Computed values

ZrFe2SiC (Cmcm) was studied in DFT-r2SCAN, where its Zr 4d PDOS at E_F (states/eV/Zr atom) equals 0.47, its Fe 3d PDOS at E_F (states/eV/Fe atom) equals 0.53, its Si 3p PDOS at E_F (states/eV/Si atom) equals 0.075 and its C 2p PDOS at E_F (states/eV/C atom) equals 0.10.
Within DFT-PBEsol, Li7TaO6 (R3) (-2.25% biaxial strain in the (11-20) plane) is found to have a static relative permittivity of 12.1.